r²SCAN gives cubic V<sub>2</sub>WMo (F-43m) a unit-cell volume of 231.5 Å³ and a number of formula units Z of 4.